Formula	Symmetry	Theory	Result
V$_3$Rh$_3$Ir$_2$	Immm, No. 71	DFT (r2SCAN)	avg. Bader vol. (V) 9.5 Å³; avg. Bader vol. (Rh) 16.4 Å³; avg. Bader vol. (Ir) 16.1 Å³
Hf$_4$InGe$_7$	I$\bar{4}$m2, No. 119	DFT (r2SCAN)	imaginary part of the interband dielectric function at 0.5 eV 48; imaginary part of the interband dielectric function at 0.75 eV 45; imaginary part of the interband dielectric function at 1 eV 41; imaginary part of the interband dielectric function at 1.25 eV 36; imaginary part of the interband dielectric function at 1.5 eV 34; imaginary part of the interband dielectric function at 2 eV 30
Li2ZnGeS4	I-42m	PET-MAD-S 1.6 (machine-learned potential)	formation energy per atom -1.06 eV per atom
In2Ga3N4Sb	R3m	DFT (r2SCAN)	density of states within about 0.2 eV of the Fermi energy 0.107 states/eV per atom
Mn5NiRh4	P4/mmm	r2SCAN + SOC	E$_{MAE}$ 0.019 meV per magnetic atom; magnetic hardness parameter κ 0.22; spin part of the magnetisation 1.85 T
NiPd$_3$GeSb$_3$	Pm, No. 6	DFT (r2SCAN)	magnetization M 0.00 μB/atom
ordered NbIrSn$_{0.5}$Si$_{0.5}$	Pm, No. 6	DFT (r2SCAN)	formation energy per atom -0.72 eV per atom
Ba3Ge4Si2	C2/m	DFT (r2SCAN)	formation energy per atom -0.52 eV per atom